Simulation summary

formula  space group  case  method  mean surface energy [J/m²]  empty surface states below conduction bottom [eV]  mean tensile surface stress averaged over directions [N/m]
tetragonal Bi4 F2 O1 Sr8  I4/mmm, no. 139  (101) facet, top layer SrO, then Sr and, on the other side, top layer Sr, then Bi, Sr and F  r2SCAN+rVV10  0.74  0.30  0.1